DFT results

Co3Cu3Sb2 (P4mm, #99) by PBEsol (remark: doubtful; another spin order may be lower) → total moment μ_tot 2.91 μB per formula unit
La12Ni6Cd (Im-3, #204) by PBE → magnetic moment per formula unit 0.00 μB